DFT results

When TaMn4Pt in F-43m is calculated with r2SCAN, the unit cell volume (24 atoms) is 296.7 Å³.
When BaAlBO4 in Pna21 is calculated with r2SCAN, the unit cell volume (28 atoms) is 353.1 Å³ and the volume per atom is 12.61 Å³.
When Rb3Cu3Sb2 in R-3m is calculated with r2SCAN+rVV10, the unit cell volume (hexagonal axes, Z = 3) is 725.5 Å³.
We ran MACE-MPA-0 (machine-learned potential) on Ta4NbMoC3 in P3m1, No. 156 and found that its unit cell volume (9 atoms) is 122.6 Å³ and its volume per atom is 13.63 Å³.
We ran rev-vdW-DF2 on Zr2TaTe6 in C2/m, No. 12 and found that its unit cell volume is 515.4 Å³ and its number of formula units Z is 2.
When Hf2Zr2NbN5 in R-3m, No. 166 is calculated with HSE06, the unit cell volume (hexagonal axes, 30 atoms) is 344.6 Å³ and the volume per atom is 11.49 Å³.
When HfZrN2 in R-3m, No. 166 is calculated with r2SCAN, the unit cell volume (hexagonal axes) is 142.0 Å³, the number of formula units Z is 3 and the volume per atom is 11.83 Å³.
We ran vdW-DF3-opt1 on Ba3MgSe4 in Pm-3m, No. 221 and found that its unit cell volume (8 atoms) is 262.3 Å³ and its volume per atom is 32.79 Å³.
We ran PBEsol on Zr2RuC in P6_3/mmc, No. 194 and found that its unit cell volume (Z = 2) is 121.5 Å³.
When CdInPTe in R3m, No. 160 is calculated with SCAN+rVV10, the unit cell volume (hexagonal axes, 12 atoms) is 353.6 Å³ and the volume per atom is 29.47 Å³.
We ran r2SCAN+rVV10 on Ba2ZnHfSe5 in Cmc21 and found that its unit cell volume is 994.3 Å³, its number of formula units Z is 4 and its volume per atom is 27.62 Å³.
When BaTa2F6 in P-31m, No. 162 is calculated with r2SCAN, the unit cell volume is 134.3 Å³, the number of atoms in the cell is 9 and the volume per atom is 14.92 Å³.
When Ruddlesden-Popper Sr2ZrO4 is calculated with SevenNet-0 (machine-learned potential), the unit cell volume is 223.6 Å³ and the number of formula units Z is 2.
When HfNi2Zn in P4/mmm, No. 123 is calculated with LDA, the unit cell volume (Z = 1) is 52.00 Å³ and the volume per atom is 13.00 Å³.
We ran r2SCAN+rVV10 on Cs6Cd6Te11 in Pbam, No. 55 and found that its unit cell volume (Z = 2) is 1879 Å³.
When rock-salt CaSe is calculated with LDA, the unit cell volume is 195.4 Å³ and the number of formula units Z is 4.
We ran r2SCAN+SOC on Hf2VC2N in Imm2 and found that its unit cell volume is 134.0 Å³, its number of formula units Z is 2 and its volume per atom is 11.17 Å³.
When B2 RuTa is calculated with TPSS, the unit cell volume (Z = 1) is 31.50 Å³.
When Cu3Sn in I4/mmm, No. 139 is calculated with HSE06, the unit cell volume is 115.6 Å³, the number of atoms in the cell is 8 and the volume per atom is 14.45 Å³.
When NaHF2 in Pnnm, No. 58 is calculated with PET-MAD-S 1.6+D3(BJ) (machine-learned potential), the unit cell volume is 85.84 Å³ and the number of atoms in the cell is 8.
When Y2ZrAs3 in I4/mmm is calculated with r2SCAN, the unit cell volume is 275.9 Å³ and the number of formula units Z is 2.
When PtAsTe in Pmn2_1, No. 31 is calculated with r2SCAN+SOC, the unit cell volume is 134.1 Å³ and the number of atoms in the cell is 6.
We ran PBEsol on ScTiPd2 in P4/mmm, No. 123 and found that its unit cell volume (Z = 1) is 65.79 Å³.
We ran PET-OMat-S (machine-learned potential) on In3GaN4 in C2/m, No. 12 and found that its unit cell volume is 393.4 Å³ and its number of formula units Z is 4.
We ran MACE-MPA-0 (machine-learned potential) on Ba2C2Te in C2/m, No. 12 (remark: doubtful: it relaxed to a cell whose proportions differ from the given one's by over 8%) and found that its unit cell volume is 309.8 Å³ and its number of atoms in the cell is 10.
When Ti4TaAl5 in P4/mmm, No. 123 is calculated with EAM (force field) (remark: doubtful: it relaxed to a cell whose proportions differ from the given one's by over 8%), the unit cell volume (10 atoms) is 174.6 Å³.
We ran PET-OMat-S (machine-learned potential) on rock-salt ThC in Fm-3m and found that its unit cell volume (8 atoms) is 153.3 Å³.
When ZrTaC2 in R-3m, No. 166 is calculated with PBEsol, the unit cell volume (hexagonal axes) is 141.2 Å³ and the number of atoms in the cell is 12.
When Pt2CuGa in P4/mmm is calculated with TPSS, the unit cell volume is 56.17 Å³, the number of atoms in the cell is 4 and the volume per atom is 14.04 Å³.
We ran SevenNet-l3i5 (machine-learned potential) on Ag3Bi2SbTe6 in P-3m1, No. 164 and found that its unit cell volume is 355.2 Å³, its number of formula units Z is 1 and its volume per atom is 29.60 Å³.
When LaMgGa in P-62m, No. 189 is calculated with r2SCAN+rVV10, the unit cell volume (Z = 3) is 227.9 Å³.
We ran r2SCAN on Ge2Nb4GaSiSb4 in I-42m, No. 121 and found that its unit cell volume (24 atoms) is 453.2 Å³.